Computed values

Task: estimate the DFT-HSE06 result for substitutional As on the Al site (As_Al) in non-crystalline Zr2Al2O7 (mean value for the sites sampled) (remark: this method failed its lab check; a learned potential made the glass).
Answer: (2+/+) charge transition level above the VBM 3.08 eV, (2+/+) charge transition level below the CBM 2.19 eV, (+/0) charge transition level above the VBM 1.75 eV, (+/0) charge transition level below the CBM 3.52 eV, (0/−) charge transition level above the VBM 4.60 eV and (0/−) charge transition level below the CBM 0.67 eV

Task: estimate the DFT-HSE06 result for the Si–F complex (Si_Hf–F_O) in o-hafnium oxide (space group Pca21, #29) (remark: some electrons of F_O–Si_Hf(-3) may be the host's own; some electrons of F_O–Si_Hf(-5) may be the host's own; F_O–Si_Hf(-5) may not be converged; the host may rearrange around F_O–Si_Hf(-5)).
Answer: (3−/5−) charge transition level above the VBM 5.64 eV and (3−/5−) charge transition level below the CBM 0.44 eV

Q: What does r2SCAN with HSE06 band edges give for Nd on Na's site in Rb2NaAl6F21 (space group C2) (remark: further charges may be stable; By its imaginary polar vibration the perfect crystal would distort at 0 K, and these numbers are for the undistorted form; 4f levels left out)?
A: The (2+/+) charge transition level above the VBM is 7.79 eV and the (2+/+) charge transition level below the CBM is 1.77 eV.

Q: What does r2SCAN with HSE06 band edges give for F on O's site in Li4WO5 (space group P-1) (site 2i at 0.28 0.01 0.25) (remark: further charges may be stable)?
A: The (+/0) charge transition level above the VBM is 3.92 eV and the (+/0) charge transition level below the CBM is 1.14 eV.

Q: What does DFT-HSE06 give for K vacancy in K3Ag3As2 (space group R-3m) (site 3a at 0 0 0)?
A: The (0/−) charge transition level above the VBM is 0.08 eV and the (0/−) charge transition level below the CBM is 1.56 eV.

Task: estimate the DFT-HSE06 result for a H interstitial (H_i) in Ca6SnO8 (space group Fm-3m, #225).
Answer: (+/−) charge transition level above the VBM 4.04 eV and (+/−) charge transition level below the CBM 0.87 eV

Q: What does DFT-r2SCAN give for the H–O complex (H_i–O_N) in aluminum nitride?
A: The (2+/0) charge transition level above the VBM is 1.81 eV.

Q: What does DFT-HSE06 give for Se on the As site (Se_As) in HgGa4As4Se (space group R3m, #160) (Wyckoff position 3a (0, 0, 0.05))?
A: The (+/0) charge transition level above the VBM is 0.98 eV and the (+/0) charge transition level below the CBM is 0.00 eV.